Simulation summary

1. TiRh3Zn2 (P4/mmm): r²SCAN average net Bader charge per Ti atom 1.55 e, average net Bader charge per Rh atom -0.79 e, average net Bader charge per Zn atom 0.41 e
2. Ca2MgCl6 (C2/m): r²SCAN+rVV10 average net Bader charge per Ca atom 1.59 e, average net Bader charge per Mg atom 1.74 e, average net Bader charge per Cl atom -0.82 e
3. Y2ScAuO (P4/mmm): r²SCAN average net Bader charge per Y atom 1.57 e, average net Bader charge per Sc atom 1.37 e, average net Bader charge per Au atom -2.92 e, average net Bader charge per O atom -1.60 e
4. Pd7B3 (P6_3mc): r²SCAN average net Bader charge per Pd atom -0.09 e, average net Bader charge per B atom 0.21 e
5. HgBiSb (C2/m): r²SCAN+rVV10 average net Bader charge per Hg atom -0.09 e, average net Bader charge per Bi atom 0.31 e, average net Bader charge per Sb atom -0.22 e
6. MnPd3Cu2 (Cmmm): r²SCAN average net Bader charge per Mn atom 0.91 e, average net Bader charge per Pd atom -0.44 e, average net Bader charge per Cu atom 0.20 e
7. RbLiZnS2 (I-4m2): r²SCAN average net Bader charge per Rb atom 0.83 e, average net Bader charge per Li atom 0.87 e, average net Bader charge per Zn atom 0.86 e, average net Bader charge per S atom -1.28 e
8. Zr6O (P-31c): r²SCAN average net Bader charge per Zr atom 0.25 e, average net Bader charge per O atom -1.50 e
9. Ba2RhIr (R3m): r²SCAN+rVV10 average net Bader charge per Ba atom 0.89 e, average net Bader charge per Rh atom -0.71 e, average net Bader charge per Ir atom -1.07 e
10. CuInZrS3 (P21/m): r²SCAN average net Bader charge per Cu atom 0.45 e, average net Bader charge per In atom 0.74 e, average net Bader charge per Zr atom 2.14 e, average net Bader charge per S atom -1.11 e
11. SrRuAgP (P4/nmm): r²SCAN average net Bader charge per Sr atom 1.40 e, average net Bader charge per Ru atom -0.19 e, average net Bader charge per Ag atom -0.49 e, average net Bader charge per P atom -0.72 e
12. ScRuCuZn (Pmmm): r²SCAN average net Bader charge per Sc atom 1.50 e, average net Bader charge per Ru atom -0.95 e, average net Bader charge per Cu atom -0.49 e, average net Bader charge per Zn atom -0.06 e
13. Ba11Cd8Bi14 (C2/m): r²SCAN+rVV10 average net Bader charge per Ba atom 1.28 e, average net Bader charge per Cd atom 0.08 e, average net Bader charge per Bi atom -1.05 e
14. La6RhZn (I4/mmm): r²SCAN average net Bader charge per La atom 0.49 e, average net Bader charge per Rh atom -1.84 e, average net Bader charge per Zn atom -1.12 e
15. BaIn3Sn2 (C2/m): r²SCAN average net Bader charge per Ba atom 1.26 e, average net Bader charge per In atom -0.01 e, average net Bader charge per Sn atom -0.62 e
16. FeCl2·2H2O (C2/m): r²SCAN+U+rVV10 average net Bader charge per Fe atom 1.46 e, average net Bader charge per O atom -1.26 e, average net Bader charge per H atom 0.63 e, average net Bader charge per Cl atom -0.72 e
17. C16H8S4Se4 (P-1): r²SCAN+rVV10 average net Bader charge per C atom -0.22 e, average net Bader charge per H atom 0.09 e, average net Bader charge per Se atom 0.39 e, average net Bader charge per S atom 0.30 e
18. C3H15Cl3MnNO3P (P2_1): r²SCAN+rVV10 average net Bader charge per Cl atom -0.76 e
19. C4H10N4O2 (P-1): r²SCAN+rVV10 average net Bader charge per C atom 1.19 e, average net Bader charge per H atom 0.31 e, average net Bader charge per O atom -1.30 e, average net Bader charge per N atom -1.31 e
20. La4PdPt3 (Pmm2): r²SCAN average net Bader charge per La atom 1.48 e, average net Bader charge per Pd atom -1.26 e, average net Bader charge per Pt atom -1.55 e
21. Nb12AuGa3 (Pmmm): r²SCAN average net Bader charge per Nb atom 0.37 e, average net Bader charge per Au atom -1.77 e, average net Bader charge per Ga atom -0.89 e
22. ZrTa2Ru3 (P4/mmm): r²SCAN average net Bader charge per Zr atom 1.43 e, average net Bader charge per Ta atom 1.27 e, average net Bader charge per Ru atom -1.33 e
23. SrCuZn11 (C2/m): r²SCAN average net Bader charge per Sr atom 1.29 e, average net Bader charge per Cu atom -0.31 e, average net Bader charge per Zn atom -0.09 e
24. Ti4AuZn5 (C2/m): r²SCAN average net Bader charge per Ti atom 1.08 e, average net Bader charge per Au atom -1.50 e, average net Bader charge per Zn atom -0.57 e